Sc3MoN4 in I-43m by r2SCAN+rVV10 => magnetic moment 0.00 μB per formula unit